First-principles data

Task: estimate the DFT (r2SCAN) result for Ti2PtCu (P4/mmm).
Answer: zz component of the Ti electric-field-gradient tensor in its principal axis system -1.11 ×10²¹ V/m², EFG asymmetry (Ti) 0.22, magnitude of the Ti quadrupole coupling constant 6.66 MHz, maximum titanium nuclear quadrupole resonance (NQR) frequency 1.42 MHz, zz component of the Cu electric-field-gradient tensor in its principal axis system -1.68 ×10²¹ V/m² and EFG asymmetry (Cu) 0.00

Q: What does DFT (r2SCAN) give for Ti4RuIr3 (#69)?
A: The zz component of the Ti electric-field-gradient tensor in its principal axis system is -0.47 ×10²¹ V/m², the EFG asymmetry (Ti) is 0.53, the magnitude of the Ti quadrupole coupling constant is 2.82 MHz, the maximum titanium nuclear quadrupole resonance (NQR) frequency is 0.586 MHz, the zz component of the Ru electric-field-gradient tensor in its principal axis system is 6.19 ×10²¹ V/m² and the EFG asymmetry (Ru) is 0.30.